First-principles data

When In substituting for Sn in CdSnPSb (I212121) (1 in 8) is calculated with r2SCAN+rVV10 (remark: doubtful: it includes the strain energy of another functional's geometry), the substitution energy is -0.06 eV.
We ran r²SCAN on PaCrBa<sub>2</sub>S<sub>6</sub> (P2<sub>1</sub>/c, no. 14) and found that its energy above hull is 0.0 meV/atom, its cohesive energy is 5.11 eV/atom, its density is 5.07 g/cm³ and its formation energy with spin-orbit coupling is -1.950 eV/atom.